Mg2Pd2Ga3 intermetallic (space group #12) by r²SCAN => K0 93 GPa
Zr5Te8 (zirconium telluride) (space group #12) by r²SCAN+rVV10 => elastic stiffness constant C44 30.5 GPa, elastic stiffness constant C55 38.2 GPa, elastic stiffness constant C66 39.0 GPa, elastic stiffness constant C15 -0.6 GPa, elastic stiffness constant C25 -7.0 GPa, elastic stiffness constant C35 4.4 GPa
CaGa2O4 (space group P21/c), at 300 K by r²SCAN => frequency below which phonons contribute 50% of κL 43 cm-1, frequency below which phonons contribute 90% of κL 187 cm-1
YThAl6 intermetallic (space group #187) by r²SCAN => atomic volume 20.5 A^3/atom
BaYCo4P4 (barium yttrium cobalt phosphide) (space group #123), at 3 GPa by PBEsol => K0 137 GPa
In3Al2Sb2As3 (space group R3m), +2% uniaxial strain along [1-100] by HSE06 => atomic volume 29.0 A^3/atom
Ca2Ni15Cu2 (space group R-3m) by r²SCAN => ρλ along the worst axis 14.3 ×10⁻¹⁶ Ω m², degree of transport spin polarisation 54 %
delta-TaN (space group Fm-3m), dilute Ba solute on Ta's site by r²SCAN (remark: with a chemical potential of -0.6 eV for the replaced atom) => enthalpy of dissolution of the solute from its elemental form 0.82 eV
C16H14N4OS (space group #2) by r²SCAN+rVV10 shifted to the HSE06 gap => n(0) 1.82, optical permittivity ε_opt 3.30, n(589 nm) 1.87, birefringence Δn at long wavelengths 0.184, birefringence at a wavelength of 589 nm 0.211, constringence 21
In2(C2O4)(SeO3)2·4H2O (space group #2) by r²SCAN+rVV10 shifted to the HSE06 gap => refractive index at 589 nm in a direction 23° from the b axis 1.63, n(589 nm) at 31° from the a axis 1.75, refractive index n for 589 nm light polarised at 22° to the c axis 1.82
Ca2MgF6 (space group P42/mnm), at 600 K by r²SCAN => intragrain lattice thermal conductivity along a for a grain size of 100 nm 2.5 W/m-K, single-grain lattice thermal conductivity κl (b axis, 100 nm grain) 2.5 W/m-K, grain-interior phonon thermal conductivity parallel to c at 100 nm grain size 2.9 W/m-K
MgGeN2 (space group #122) by r²SCAN => NLO coefficient d_powder 3.32 pm/V, max. d_SHG (all polarizations parallel) 4.53 pm/V, Miller's delta 0.064 pm/V
Rb3Al2P3 (rubidium aluminum phosphide) (space group #11) by r²SCAN+rVV10 shifted to the HSE06 gap => refractive index at 589 nm nearly normal to the bc plane 2.55, refractive index n for 589 nm light polarised at 7° to the c axis 2.69, real part of the refractive index for E ∥ b at 589 nm 2.75
tantalum aluminum hafnium oxide glass (Al/(Ta+Al+Hf) = 0.27, Hf/(Ta+Al+Hf) = 0.25) by r²SCAN+rVV10 (remark: a learned potential made the glass) => harmonic lattice specific heat CV at 100 K 0.130 J/(g K), harmonic lattice specific heat CV at 150 K 0.196 J/(g K), harmonic lattice specific heat CV at 200 K 0.250 J/(g K), harmonic lattice specific heat CV at 250 K 0.291 J/(g K), harmonic lattice specific heat CV at 300 K 0.323 J/(g K), harmonic lattice specific heat CV at 400 K 0.366 J/(g K)
NaMn2Al5O12 (space group Pbam) by r²SCAN+U => largest sphere-integrated spin magnetisation 2.52 Bohr magnetons, relative energy of the lowest-lying non-altermagnetic spin structure (lowest altermagnet taken as zero) -2.0 meV per magnetic atom
Mn3Sn(PO4)6 (space group #1), Sn-119 Moessbauer spectrometry by r²SCAN => Sn isomer shift relative to CaSnO3 or SnO2 -0.37 mm/s, quadrupole splitting ΔEQ of Sn -0.13 mm/s, electric field gradient Vzz at Sn 1.35 ×10²¹ V/m², EFG asymmetry parameter η at the Sn site 0.95
SrMgPH (space group #166) by r²SCAN => electric field gradient Vzz at Sr -1.95 ×10²¹ V/m², EFG asymmetry parameter η at the Sr site 0.00, magnitude of CQ(Sr) 14.4 MHz, highest ν_NQR(Sr) 2.40 MHz, electric field gradient Vzz at Mg 0.38 ×10²¹ V/m², EFG asymmetry parameter η at the Mg site 0.00
LiNb6O12 (lithium niobium oxide) (space group #14) by r²SCANh (remark: the magnetic order is undecided) => maximum local magnetic moment 0.17 Bohr magnetons, magnetization 0.00 T
Mn3Al5 (space group I4/mmm), double counting: fixed, kelvin: 600, wavelength: 300 by r²SCAN+DMFT at 600 K with a fixed double counting => PM-phase bandgap Eg in the DMFT calculation of optical spectra 0.0 eV
SnSe2 (tin selenide) (space group #43) by r²SCAN => K0 11 GPa
CuCoAlO4 (space group P41) by r²SCAN+U => formation energy per atom -1.85 eV per atom
LaZrZn4 (space group P6/mmm) by r²SCAN => shortest Zn–Zn bond length 2.51 Å, minimum Zr–Zn interatomic distance 2.89 Å, minimum La–Zn interatomic distance 3.37 Å
ScVO4 (space group P2/c) by PBEsol => shear sound speed (polycrystalline) 3.721 km s⁻¹, Debye temperature ΘD from the average sound velocity 575.7 K
CsReO4 (cesium rhenium oxide) (space group #146) by PBE0 => optical permittivity ε_opt 2.28, frequency of the softest optical mode at the Brillouin-zone center -9 cm-1, top of the phonon spectrum at Γ with the LO–TO correction applied 1035 cm-1
Ni3Sb (nickel antimonide) (space group #194) by PBEsol+DMFT => largest persistent d-electron local moment in the paramagnet 0.085 Bohr magnetons, max. d-shell μ_inst 0.975 Bohr magnetons, quasiparticle mass enhancement 1.506
Sr2PdH4 (strontium palladium hydride) (space group #139) by PET-MAD-S 1.6 (machine-learned potential) => frequency of the lowest Γ-point optical mode (negative values denote imaginary frequencies) 94.39 cm-1
Pd2Si(10-10) [P-62m] grown on Y2Ge2O7(100) [P43212] by r²SCAN+rVV10 => minimum interfacial distance 1.61 Å, potential step due to the interface dipole -0.75 eV
ZnGa2O4 (zinc gallium oxide) (space group #74), lithium substituting for zinc (Li(Zn)) by r²SCAN with HSE06 band edges (remark: further charges may be stable) => number of unpaired electrons (q = 0) 1, number of unpaired electrons (q = -1) 0.00
Ag3Sc3ZrSe8 (silver scandium zirconium selenide) (space group #166) by r²SCAN => m* of holes parallel to the (001) plane 0.29 mₑ, effective hole mass along the crystallographic c axis 0.90 mₑ
BaAuZn intermetallic (space group #194) by r²SCAN => light transmittance τv of a 10 nm layer 39 %, hyperbolic bandwidth 0.00 eV, mean interband ε″ (800–2500 nm) 26
Cu(O2)F (space group #31) by r²SCAN => ΔE_hull 138 meV per atom, cohesive energy (E_coh) 3.37 eV per atom, D_calc 4.62 g/cm³
MgAg2SnSe4 (magnesium silver tin selenide) (space group #121), +0.75% biaxial strain in the (110) plane by PET-OMAD-S (machine-learned potential) => strain energy Es 0.716 meV per atom, average in-plane stress (σxx + σyy)/2 (tensile > 0) 0.554 GPa